r²SCAN with HSE06 band edges predicts that the YIn/ZnO(0001) contact (remark: this method failed its lab check) has an n-type SBH of 0.57 eV and a p-type SBH of 1.93 eV.
r²SCAN+rVV10 with HSE06 band edges gives hexagonal ZnO(11-20) contacted by cubic ScAl3(111) (remark: this method failed a lab check: a barrier's change between two metals on one substrate) an n-type SBH of -0.0888 eV and a p-type SBH of 2.61 eV.